[r2SCAN+rVV10] NaAcI₄ [C2/m]: actinium 6d occupation number per atom = 1.8, actinium 5f occupation number per atom = 0.5, centre of gravity of the occupied Ac 5f states with respect to the top of the valence band = -2.09 eV, iodine 5p occupation number per atom = 5.3, centre of gravity of the occupied I 5p states with respect to the top of the valence band = -1.33 eV
[r2SCAN+rVV10 with HSE06 band edges] RbNaS [P4/nmm], S interstitial (Sᵢ), in the growth environment that most promotes this defect: formation energy at the VBM for charge state +2 = 0.60 eV, formation energy at the VBM for charge state +1 = 0.62 eV, formation energy at the VBM for charge state 0 = 0.88 eV, formation energy at the VBM for charge state -1 = 4.38 eV, formation energy at the VBM for charge state -2 = 7.54 eV
[r2SCAN] B2 LuCd: ħΩ_p = 5.1 eV, root-mean-square Fermi velocity = 0.64 ×10⁶ m/s, N(E_F) for both spins = 0.59 per eV per atom, λ_e-ph = 0.29, electron-phonon coupling parameter for transport = 0.35, phonon energy at 50% of the integrated transport EPC strength λ_tr = 12 meV
[r2SCAN+rVV10] glassy Si:H (78 at.% Si and 22 at.% H, 2.140 g/cc) (remark: a learned potential made the glass): high-frequency relative permittivity (ε_∞) = 13.2, static relative permittivity = 14.9
[PBEsol] LiMgInO₃ [Imm2]: bulk elastic modulus = 133 GPa
[r2SCAN+SOC] Bi(SeO₃)Cl [P2₁2₁2₁], electron carriers: (PF/τ)_max (300 K) = 9.2 ×10¹⁰ W/(m K² s), (PF/τ)_max (600 K) = 15 ×10¹⁰ W/(m K² s), (PF/τ)_max (900 K) = 18 ×10¹⁰ W/(m K² s)
[r2SCAN] La₂Ir₄AsP₃ [P4̄m2]: G = 80.2 GPa, E = 210 GPa, Poisson coefficient = 0.31, crystal density = 11.6 g cm⁻³, bulk modulus (K) = 182 GPa, universal anisotropy index A^U = 0.23
[HSE06] NaIn₂PuI₆ [R3]: theoretical E_g = 2.19 eV
[r2SCAN] Ca₂Pd₃Si [R3̄m]: formation energy per atom = -0.83 eV/atom
[r2SCAN with HSE06 band edges] SrGaTaO5 [C2/c], Ga on Sr's site, in the growth that favours it most: formation energy at the VBM for charge state +1 = -1.11 eV, formation energy at the VBM for charge state 0 = 2.40 eV, formation energy at the VBM for charge state -1 = 5.63 eV
[r2SCAN] Nb3AlC2 [P63/mmc]: spin polarization P of the electric current (P < 0 for minority spin) = 0.00 %, minimum plasma frequency over all directions = 1.87 eV, ħω_p (largest principal component) = 2.62 eV, resistivity scaling figure of merit ρ_0 × λ = 32.2 10⁻¹⁶ Ω m², best-axis resistivity scaling figure of merit ρ_0 × λ = 26.7 10⁻¹⁶ Ω m², ρλ figure of merit along the least favorable axis = 54.7 10⁻¹⁶ Ω m²
[r2SCAN+SOC] MgZnO2 [R-3m], electrons: Seebeck coefficient (1e+18 cm⁻³ doping, 900 K) = -483 μV K⁻¹, Seebeck coefficient (1e+19 cm⁻³ doping, 900 K) = -288 μV K⁻¹, Seebeck coefficient (1e+20 cm⁻³ doping, 900 K) = -118 μV K⁻¹
[r2SCAN] Sc₆OsTe₂ [P6̄2m]: resistivity–mean free path product along the worst axis = 39.2 ×10⁻¹⁶ Ω m²
[r2SCAN+rVV10] Cd(0001) coating on S-terminated Ti₂SC(0001): work of separation = 1.18 J/m2, metal–substrate work of adhesion W_a (not exceeding 2σ_metal) = 0.92 J/m2, equilibrium contact angle = 0 deg, interfacial separation = 2.74 Å
[r2SCAN+rVV10 with HSE06 band edges] CsRbPtH₂ [R3m], H monovacancy (V_H), 3a site at (0, 0, 0.83): 0–0 transition energy for electron capture starting from charge state +1 = 2.00 eV, lattice reorganization energy λ (e⁻ capture, initial q = +1) = 1.03 eV, average phonon energy ⟨ħω⟩ for electron trapping at a defect of charge +1 = 62 meV, classical ΔE_b for nonradiative electron capture at charge +1 = 0.23 eV, luminescence band maximum for radiative capture of an electron by the defect with charge +1 = 0.97 eV, PL band width W(300 K) for electron capture by the +1 state = 0.65 eV
[r2SCAN] BaCu2 [P6/mmm]: C11 = 73.5 GPa, C12 = 31.5 GPa, C13 = 29.6 GPa, C33 = 60.8 GPa, C44 = 22.4 GPa
[HSE06] Ba₅Cd₂Sb₅F [Cmcm]: theoretical minimum vertical gap between the valence and conduction bands = 0.21 eV, theoretical band gap with SOC = 0.12 eV, theoretical spin-orbit-corrected direct band-gap energy = 0.12 eV
[HSE06+SOC] α-Na₂S₂, electron carriers: (PF/τ)_max (300 K) = 30 ×10¹⁰ W/(m K² s), (PF/τ)_max (600 K) = 83 ×10¹⁰ W/(m K² s), (PF/τ)_max (900 K) = 130 ×10¹⁰ W/(m K² s)
[r2SCAN] aragonite-type SrCO₃, calculated at 300 K: 3rd-order/2nd-order force ratio in percent for thermal displacements with classical statistics = 13
[r2SCAN+rVV10 shifted to the HSE06 gap] ZrTiS₄ [P3̄m1]: theoretical absorption onset energy minus bandgap = 0.28 eV, threshold energy for direct absorption of 10 per micrometer = 1.85 eV, optical absorption coefficient for vertical transitions at a wavelength of 589 nm = 12 per μm, ideal solar cell efficiency η (thickness L = 0.5 μm, direct absorption) = 25.0 %
[r2SCAN+U] Sc₂TiVO₆ [R3], calculated at 300 K: κ_ph ∥ a = 12 W/(m K), lattice thermal conductivity along the b axis = 12 W/(m K), κ_L along c = 12 W/(m K)
[r2SCAN+U] KTl₂UCl₆ [C2/m]: energy above hull (E_hull) = 42 meV atom⁻¹, crystal density = 4.37 g cm⁻³
[HSE06] wurtzite ZnO [P63mc], Cu on Zn's site next to a vacancy of O: metastable E(0/+) - E_VBM = 2.10 eV, metastable E_CBM - E(0/+) = 0.43 eV, metastable E(−/0) - E_VBM = 1.77 eV, metastable E_CBM - E(−/0) = 0.76 eV
[r2SCAN] Li₄Ag₃CaF₁₂ [Im3̄]: V_zz at the Li nucleus = -0.011 ×10²¹ V/m², Li-site field-gradient asymmetry parameter = 0.00, magnitude of the Li quadrupole coupling constant = 0.011 MHz, maximum lithium nuclear quadrupole resonance (NQR) frequency = 0.005 MHz, V_zz at the Ag nucleus = -8.99 ×10²¹ V/m², Ag-site field-gradient asymmetry parameter = 0.61